First-principles data

DFT (r2SCAN) run on LaBa₂SbO₆ [No. 148] finished: magnetic moment = 0.00 μB/formula unit